Simulation summary

compound & space group & case & functional & remark & result \\
\hline
TiVP & Pmmn, #59 & - & vdW-DF-cx & doubtful: it includes the strain energy of another functional's geometry & heat of formation -1.11 eV atom⁻¹ \\
ordered Mg$_{0.5}$Hg$_{0.5}$O & R$\bar{3}$m, #166 & - & r2SCAN+rVV10 & - & crystal density 9.14 g/cc; decomposition energy (negative if stable) 159 meV per atom; crystal binding energy relative to isolated atoms 3.64 eV atom⁻¹ \\
ordered W$_{0.5}$Mo$_{0.5}$C & Imm2, #44 & - & DFT-r2SCAN & - & N(E$_F$) 0.045 per eV per atom \\
Ce$_5$YN$_6$ & C2/m, #12 & - & DFT-HSE06 & - & max. abs. magnetic moment per Ce atom (within atomic spheres) 0.86 μB \\
FeIr$_2$Al$_3$ & P4/mmm, #123 & - & DFT-r2SCAN & - & average volume per atom 12.8 Å³/atom \\
NaPbFeO$_4$ & Pmc2$_1$, #26 & - & DFT-HSE06 & - & calculated energy band gap 2.04 eV \\
NbRe$_3$S$_2$Se$_6$ & P$\bar{6}$m2, #187 & - & rev-vdW-DF2 & - & N(E) within ~0.4 eV of E$_F$ 0.854 states/eV per atom; spin polarization ratio near the Fermi energy 4.44 %; maximum spin magnetic moment on a single atom 0.274 μB \\
cubic FeRh(100) on cubic KMnF$_3$(100) & - & - & r2SCAN+rVV10 & - & shortest interatomic distance across the interface 2.13 angstrom; interface dipole potential step ΔV 0.508 eV \\
YInF$_6$ & Fm$\bar{3}$m, #225 & - & DFT-r2SCAN & - & heat of formation -3.59 eV atom⁻¹ \\
Hf4N3O & Cmmm & - & DFT-PBEsol & without LO-TO splitting & ω$_{max}$(Γ) 633 cm^-1 \\
LaNi$_2$AsN & Cmcm, #63 & - & DFT-r2SCAN & - & phonon cut-off frequency ν$_{max}$ 526 cm^-1; average phonon frequency ⟨ω⟩ 205 cm^-1; Debye temperature θ$_D$ from the average phonon frequency 393 K; largest phonon band gap 89 cm^-1; E$_{ZPE}$ 38.1 meV per atom; constant-volume specific heat capacity at 298 K 0.328 J/g·K \\
WOsB$_4$ & P$\bar{6}$m2, #187 & - & DFT-r2SCAN & - & average volume per atom 9.2 Å³/atom \\
MgLa$_{14}$Bi & P4/mmm, #123 & neutral lanthanum-site vacancy (site 5 of 5), 32-atom cell & DFT-r2SCAN & - & N(E) within ~0.4 eV of E$_F$ 1.325 states/eV per atom \\
HgIn2Te4 & P212121 & - & DD-r2SCANH with spin-orbit coupling & - & DD-r²SCANH E$_g$(min. direct) − E$_g$(fundamental) 0.00 eV \\
NiAsO$_3$ & P1, #1 & - & r2SCAN+U & - & crystal density 5.02 g/cc; decomposition energy (negative if stable) 55 meV per atom \\
dimolybdenum pentoxide & I$\bar{4}$, #82 & - & r2SCAN+U & - & avg. Bader vol. (Mo) 10.1 Å3; avg. Bader vol. (O) 14.4 Å3 \\
rutile RuO$_2$(110) on hexagonal AlN(10$\bar{1}$0) & - & - & r2SCAN+rVV10 & this method failed a lab check: work of separation & interfacial work of separation 2.29 J m⁻² \\
CaCr3(P2O7)2 & P21/c & - & r2SCAN+U & - & distance between the nearest phosphorus and oxygen atoms 1.51 angstrom; distance between the nearest chromium and oxygen atoms 2.03 angstrom; distance between the nearest calcium and oxygen atoms 2.34 angstrom \\
NiV$_2$(PO$_4$)$_3$ & P$\bar{1}$, #2 & - & r2SCAN+U & - & energy above the hull (EAH) 20 meV per atom; crystal density 3.48 g/cc \\
Fe$_4$CrTa & P-3m1, #164 & - & DFT-r2SCAN & - & average volume per atom 13.2 Å³/atom \\
NaMgGa$_4$ & Immm, #71 & - & DFT-r2SCAN & - & magnetization M 0.00 μB per atom \\
Pr$_2$NiO$_4$ & P4$_2$/ncm, #138 & - & r2SCAN+U and HSE06 & - & electronic contribution to the dielectric constant 4.56; vibrational part of the static dielectric constant 14.4; optical refractive index 2.14; linear birefringence 0.077; normal-incidence reflectance below the band gap 0.131; high-frequency polarizability α$_∞$ 12.1 Å³ per formula unit \\
BaLaAuTeSe$_2$ & Cmcm, #63 & nitrogen on the tellurium site & r2SCAN+rVV10 with HSE06 band edges & - & (0/1-) defect level above the top of the valence band 0.03 eV; (0/1-) defect level below the bottom of the conduction band 1.74 eV \\
ZnCoO$_3$ & C2/c, #15 & - & r2SCAN+U & - & number of electrons in occupied 3d states per Zn atom 9.9; barycentre of the filled part of the Zn 3d band referenced to the valence band edge E$_v$ -4.94 eV; number of electrons in occupied 3d states per Co atom 6.9; barycentre of the filled part of the Co 3d band referenced to the valence band edge E$_v$ -3.78 eV; number of electrons in occupied 2p states per O atom 5.0; barycentre of the filled part of the O 2p band referenced to the valence band edge E$_v$ -3.53 eV \\
Y$_4$Ga$_2$O$_9$ & P2$_1$/c, #14 & - & r2SCAN shifted to the HSE06 gap & - & direct absorption onset at α = 1 μm⁻¹ 5.45 eV; calculated energy difference ΔE (absorption onset minus band gap) 0.11 eV; direct absorption onset at α = 10 μm⁻¹ 6.27 eV; linear absorption coefficient (direct transitions, 589 nm) 0.00 per μm; limiting efficiency of a 0.5-micrometre-thick solar cell based on the direct absorption spectrum 0.0 % \\
Rh2Pt6Sn & P42/mnm & - & DFT-r2SCAN & - & bare conduction-electron plasma energy E$_p$ 5.07 eV; unscreened plasma energy (minimum over polarisation directions) 4.88 eV; −Re(ε)/Im(ε) at a wavelength of 633 nm 0.60; solar absorptance at zero transmittance 27 %; visible light transmittance of a 10 nm film 19 %; width of the hyperbolic region 0.00 eV \\
BBaO$_{4}$Y & C2/m & - & DFT-r2SCAN & - & magnetization M 0.00 μB per atom \\
Sc2FeIn4Sn2 & I4/mmm & - & DFT-HSE06 & - & average volume per atom 22.3 Å³/atom \\
CaNiAgSi2 & I-4m2 & - & DFT (LDA) & - & heat of formation -0.47 eV atom⁻¹ \\
Pd3Bi3Sb & R-3 & Pb substituting for Bi, 1 in 12 & DFT-HSE06 & - & N(E) within ~0.4 eV of E$_F$ 0.384 states/eV per atom \\
ordered YIn$_{0.25}$Al$_{0.75}$ & P4/mmm, #123 & - & DFT-r2SCAN & - & N_4d(E$_F$) of Y in states/(eV·Y atom) 0.44; N_5s(E$_F$) of In in states/(eV·In atom) 0.046; N_5p(E$_F$) of In in states/(eV·In atom) 0.16; N_3p(E$_F$) of Al in states/(eV·Al atom) 0.12 \\
SrZn$_2$O$_3$ & Immm, #71 & - & DFT-r2SCAN & - & C11 193 GPa; C12 85.4 GPa; C13 75.0 GPa; C22 200 GPa; C23 126 GPa; C33 258 GPa \\